Simulation summary

Within r²SCAN+rVV10, CaO2 (space group No. 205) is found to have a cell volume of 156.8 Å³, a number of atoms in the cell of 12 and a volume per atom of 13.07 Å³.